Calculated properties

With r2SCAN+rVV10, we obtain for Ca3Sr2Sb4 (space group P2_1/c) a principal EFG component V_zz at the Sr site of 4.63 ×10²¹ V/m², a η_Q(Sr) of 0.96, an abs(C_Q) for Sr of 34.1 MHz and a highest nuclear quadrupole resonance frequency of strontium of 5.24 MHz.

Calculations on AlGaMgSe4 (space group I-4) with r2SCAN and r2SCAN+rVV10 yield an ε_∞ of 5.47, an ε_ion of 2.65, a refr. index of 2.34, a Δn of 0.047, a sub-bandgap reflectance of 0.161 and an optical polarizability of 25.1 Å³ per formula unit.

With r2SCAN, we obtain for AuRhMg2 (space group P4/mmm) a DOS at E_F of 0.26 per eV per atom.

With r2SCAN+rVV10, we obtain for ZnGdFrPo3 (space group Cmcm) a principal EFG component V_zz at the Zn site of -2.40 ×10²¹ V/m², a η_Q(Zn) of 0.57, an abs(C_Q) for Zn of 7.08 MHz and a highest nuclear quadrupole resonance frequency of zinc of 2.01 MHz.

Calculations on C32H30N4O4 (space group P-1) with r2SCAN+rVV10 shifted to the HSE06 gap yield a n at 589 nm along the indicatrix axis 36° from the crystallographic c axis of 1.68, a refractive index at 589 nm in a direction 50° from the b axis of 1.75 and a 589 nm refractive index along an indicatrix axis inclined at 28° to a of 1.79.

With MACE-MPA-0 (machine-learned potential), we obtain for CaSr5O6 (space group C2/m) a bulk elastic modulus of 88 GPa.

Calculations on Zn2Y (space group Imma) with r2SCAN yield a Zn–Zn nearest-neighbor distance of 2.55 Å and a shortest Y–Zn bond length of 3.03 Å.

Calculations on MoN2F4 (space group P-1) with r2SCAN+U+rVV10 yield an electron effective mass m* along a direction tilted 5° from the reciprocal axis a* of 30 m_e.